DFT results

Sr2Mg2Ag15 [R-3m] | DFT (r2SCAN) | electric field gradient Vzz at Sr 1.71 ×10²¹ V/m² | asymmetry parameter of the electric field gradient at Sr 0.00 | magnitude of the Sr quadrupole coupling constant 12.6 MHz | Sr NQR frequency ν_NQR (highest line) 2.10 MHz | electric field gradient Vzz at Mg 0.52 ×10²¹ V/m² | asymmetry parameter of the electric field gradient at Mg 0.00
HgPaSnI6 [P-31c] | r2SCAN+rVV10 | electric field gradient Vzz at Sn -1.50 ×10²¹ V/m² | asymmetry parameter of the electric field gradient at Sn 0.00 | electric field gradient Vzz at I -17.5 ×10²¹ V/m² | asymmetry parameter of the electric field gradient at I 0.83 | magnitude of the I quadrupole coupling constant 291 MHz | I NQR frequency ν_NQR (highest line) 79.3 MHz
HfSnO4 [Cmmm], Er on Hf's site | r2SCAN with HSE06 band edges (remark: further charges may be stable; 4f levels left out) | acceptor ionization energy (−/0) 0.63 eV | (−/0) level's depth below the conduction band minimum 3.48 eV
CuInSeS [Cc] | DFT (r2SCAN) | mean phonon frequency ⟨ω⟩ for Cu atoms 111 cm-1 | mean phonon frequency ⟨ω⟩ for In atoms 122 cm-1 | mean phonon frequency ⟨ω⟩ for Se atoms 155 cm-1 | mean phonon frequency ⟨ω⟩ for S atoms 262 cm-1
La3Y3MgS8 [R-3m] | DFT (r2SCAN) | avg. Bader charge (La) 1.64 e | avg. Bader charge (Y) 1.88 e | avg. Bader charge (Mg) 1.71 e | avg. Bader charge (S) -1.54 e
Nb2MnFe [Fm-3m] | r2SCAN + spin-orbit coupling | mL(Mn) with spins along the c direction -0.001 μB | mL(Fe) with spins along the c direction 0.028 μB | orbital moment μL of Mn for spins parallel to the a axis -0.003 μB
MgCoIrAl [F-43m] | DFT (r2SCAN) | ΔHf -0.48 eV per atom
tetragonal Bi2O2Te (103)/α-NaFeO2-type KBiS2 (10-14) stack | r2SCAN+rVV10 | work of separation (WoS) 0.667 J/m² | closest atomic contact across the interface 2.42 angstrom | interfacial dipole energy 0.700 eV
MgCdHg2Se4 [P3m1], P3m1 order with 20% unlike pairs | PET-OMat-S (machine-learned potential) | atomic volume 29.6 Å³ per atom
nevskite (bismuth monoselenide) [P-3m1], p-type transport | r2SCAN + spin-orbit coupling (remark: The undoped crystal's own electrons and holes change the coefficient by 10 μV/K or more up to 10²⁰ per cm³ at 300 K, up to 10²⁰ at 600 K and up to 10²¹ at 900 K, and the second set's often at heavier doping and lower temperature too. Those values, of which some even have their sign reversed, hang on the overlap, and on giving electrons and holes the same relaxation time. r2SCAN can close a real gap. HSE06 gives these bands no gap) | maximum power factor divided by relaxation time at room temperature 4.7 ×10¹⁰ W/(m K² s) | maximum power factor divided by relaxation time at 600 K 3.6 ×10¹⁰ W/(m K² s) | maximum power factor divided by relaxation time at 900 K 2.3 ×10¹⁰ W/(m K² s)
zinc-blende ZnSe [F-43m], -1% biaxial strain in the (110) plane | DFT (r2SCAN) | computed bandgap energy 1.88 eV; vs experimental value: unstrained ZnSe (zincblende, F-43m): band gap = 2.7 eV (298 K)
chalcopyrite cadmium silicon diphosphide, on the r2SCAN structure | B3LYP | computed smallest direct band-gap energy Eg,dir 2.58 eV; vs experimental value: smallest direct gap = 2.71 eV (chalcopyrite, 90 K, thermoreflectance)